Calculated properties

Q: What does r2SCAN give for the (110) surface of clinopyroxene MgGeO3 in C2/c (ending in O over Mg, from the bulk band edges)?
A: The surface EA is 3.90 eV.

Task: estimate the r2SCAN result for SrGe3Si4 in R-3m.
Answer: bulk modulus B 73 GPa

Task: estimate the r2SCAN result for Tl3ZrF7 in R3m.
Answer: E_above_hull 5 meV atom⁻¹, energy of cohesion 4.57 eV per atom, volumetric mass density 6.69 g/cm3 and energy of formation including the spin-orbit interaction -2.870 eV per atom

Task: estimate the r2SCAN result for Mg7Ag in I4/mmm.
Answer: electronic density of states at the Fermi level N(E_F) 0.39 per eV per atom

Task: estimate the HSE06 result for the scandium tantalum nitride ScTaN2 in P6_3/mmc.
Answer: calculated direct gap E_g^dir 0.33 eV, calculated band gap with SOC 0.16 eV and calculated spin-orbit-corrected direct band-gap energy 0.17 eV

Q: What does r2SCAN give for the niobium chromium silicide NbCrSi in P-62m?
A: The F_vib(50 K) is 47 meV atom⁻¹, the F_vib(100 K) is 46 meV atom⁻¹, the F_vib(200 K) is 35 meV atom⁻¹, the F_vib(298 K) is 14 meV atom⁻¹, the F_vib(600 K) is -88 meV atom⁻¹ and the F_vib(1000 K) is -282 meV atom⁻¹.

Task: estimate the r2SCAN+rVV10 result for TlCuRuCl6 in P21.
Answer: effective mass of holes in the a direction 2.7 mₑ, hole effective mass along the b axis 5.0 mₑ and effective mass of holes along c* 13 mₑ

Task: estimate the r2SCAN+rVV10 result for C2/c Pd5B2(100) on P42/nmc HfO2(100) (remark: this method failed a lab check: work of separation).
Answer: ideal work of separation (W_sep) 1.58 J m⁻²